Q: What does HSE06 give for Ag9GaSe6 in P213, #198?
A: The theoretical minimum vertical gap between the valence and conduction bands is 0.66 eV.

Q: What does HSE06 give for Cs5N2I4 in P2/m?
A: The theoretical minimum vertical gap between the valence and conduction bands is 1.80 eV and the theoretical band gap with SOC is 1.66 eV.